linear response in r²SCAN gives Sc4BSe3 in Cmmm a λe-ph of 0.23.
r²SCAN+rVV10 gives orthorhombic KSO2Br in Pmmn, #59 a heat of formation of -1.5 eV per atom.
r²SCAN+rVV10 gives NaLi2CuBr4 in I-42m an energy above the convex hull of 66 meV/atom, a cohesive energy Ec of 3.14 eV per atom and a density of 3.37 g/cc.
r²SCAN+rVV10 predicts that P63/mmc Ti2GaN(0001) on I-42d CuGaTe2(103) has a shortest distance across the interface of 2.61 Å and an interfacial dipole energy of 0.325 eV.
r2SCAN meta-GGA gives La3PtIn11 in P4/mmm a volume-specific absorption cross-section σ_abs/V of a small sphere in H₂O (400–700 nm) of 17 μm²/μm³ and a volume-specific absorption cross-section σ_abs/V of a small sphere in H₂O (700–1350 nm) of 3.8 μm²/μm³.
HSE06 + spin-orbit coupling predicts that holes in orthorhombic CuInTiS4 in Imma, #74 has a S at carrier concentration 1e+18 cm⁻³ and T = 900 K of 52 uV/K, a S at carrier concentration 1e+19 cm⁻³ and T = 900 K of 402 uV/K, a S at carrier concentration 1e+20 cm⁻³ and T = 900 K of 324 uV/K and a S at carrier concentration 1e+21 cm⁻³ and T = 900 K of 163 uV/K.
r²SCAN+rVV10 predicts that monoclinic Na3Dy2TmTe6 in C2/m, #12 (remark: 4f levels left out) has an energy above the convex hull of 0.0 meV/atom, a density of 5.99 g/cc and a formation energy with SOC of -1.546 eV per atom.
r2SCAN meta-GGA predicts that rhombohedral RbBi(SeO4)2 in R-3, #148 has a calculated band-gap energy of 3.8 eV.
r2SCAN meta-GGA predicts that orthorhombic Ba2VO4Cl in Pbcm, #57 has an average volume of barium atoms by Bader partitioning of 25.1 Å^3, an average volume of vanadium atoms by Bader partitioning of 7.5 Å^3, an average volume of oxygen atoms by Bader partitioning of 17.2 Å^3 and an average volume of chlorine atoms by Bader partitioning of 35.3 Å^3.
r2SCAN meta-GGA predicts that monoclinic Ag5Au2Zn4 in C2/m, #12 has a calculated band gap with SOC of 0.00 eV.
r²SCAN+rVV10 with HSE06 band edges predicts that tetragonal MoO2(100) on top of MgPdF6(01-12) (remark: this method failed a lab check: a barrier's change between two metals on one substrate) has an n-type SBH of 1.22 eV and a p-type SBH of 3.02 eV.
r²SCAN+rVV10 predicts that single-layer MoSe2 contacted by VS2 has a work of separation without relaxation of 0.320 J/m2, an interface distance d of 3.33 Å, a work function Φ of the contact of 5.66 eV and an E_vac(with sheet) − E_vac(without sheet) of -0.363 eV.